DFT results

Q: What does HSE06 with spin-orbit coupling give for orthorhombic CsKSb (Pnma)?
A: The SOC-included electronic gap at the HSE06 level is 0.61 eV and the E<sub>inv</sub> (HSE06, negative for inverted bands) is 0.61 eV.